Computed values

Within OFR2, AlB2-type HfB2 [P6/mmm] is found to have a cell volume of 29.48 Å³, a number of formula units Z of 1 and a volume per atom of 9.827 Å³. Within r2SCAN, RuIr5Ga6 [Immm] is found to have a cell volume (Z = 2) of 329.5 Å³. Within r²SCAN+rVV10, RbCu2Cl3 [Cmcm] is found to have a cell volume (Z = 4) of 565.2 Å³. Within vdW-DF3-opt1, V3Au2 [I4/mmm] is found to have a cell volume (10 atoms) of 146.5 Å³.